Calculated properties

According to r2SCAN+rVV10, orthorhombic LaScO3 (001) on top of fcc Ni (110) (remark: an idealized interface; this method failed its lab check) has a clamped-ion interfacial 1/C of -0.8 m²/F and an EOT adder in the frozen-ion approximation of -0.3 Å.
At the r2SCAN+rVV10 level, P31c Si3N4(10-10) on P42/mnm IrO2(100), which rearranged (remark: carriers leaked into the film; an idealized interface; this method failed its lab check) shows a clamped-ion interfacial 1/C of 0.0 m²/F and an EOT adder in the frozen-ion approximation of 0.0 Å.
According to r2SCAN+rVV10, Pnma LaScO3(100) on Im-3m Ta(110) (remark: carriers leaked into the film; an idealized interface; this method failed its lab check) has a clamped-ion interfacial 1/C of -2.1 m²/F and an EOT adder in the frozen-ion approximation of -0.7 Å.